Within r²SCAN, Pt2Sr2Ba3 in C2/m, monoclinic is found to have a real dielectric function ε_1(633 nm) of -5.1 and an imaginary part of the dielectric function at 633 nm of 9.3.